Calculated properties

| formula | symmetry | theory | remark | result |
|---|---|---|---|---|
| TaCo2B2 | Cmc21 | r2SCAN | - | mean net atomic charge of Ta from Bader analysis 1.67 e; mean net atomic charge of Co from Bader analysis -0.20 e; mean net atomic charge of B from Bader analysis -0.64 e |
| CaIr3Si2 | Imma | r2SCAN | - | volume 16 Å^3/atom |
| Zr4Rh | Cc | r2SCAN | - | volume 21 Å^3/atom |
| C17H11N3 | P-1 | r2SCAN+rVV10 | - | computed bandgap energy 2.1 eV |
| Cs4CaHg3F12 | Im-3m | r2SCAN | - | Ca–F nearest-neighbor distance 2.25 Å; Hg–F nearest-neighbor distance 2.28 Å; Cs–F nearest-neighbor distance 3.23 Å |
| Sc2ZnTiO6 | R-3 | PBEsol | - | static ε_r 34 |
| KAgCmTe3 | Cmcm | r2SCAN+rVV10 | - | mean net atomic charge of K from Bader analysis 0.81 e; mean net atomic charge of Ag from Bader analysis 0.01 e; average QTAIM charge on Cm 1.60 e; mean net atomic charge of Te from Bader analysis -0.80 e |
| BaPdF6 | Fm-3m | SevenNet-0 (machine-learned potential) | without LO-TO splitting | maximum zone-center phonon frequency (no LO-TO splitting) 583 1/cm |